DFT results

compound	space group	case	theory	surface formation energy [J m⁻²]
hexagonal MoS2	P6_3/mmc, hexagonal	(0001)-oriented surface	r2SCAN+rVV10	0.18